* U3O8(OH)2 in P-1: r²SCAN shifted to the HSE06 gap + SOC n (λ = 589 nm, E at 24° to b) 1.96, 589 nm refractive index along an indicatrix axis inclined at 48° to a 2.00, RI at 589 nm (40° from the c axis) 2.05
* GdAuO₃ in Pbcm: r²SCAN shifted to the HSE06 gap refractive index n_a at 589 nm 2.19, b-axis refractive index at 589 nm 2.33, n_c(589 nm) 2.54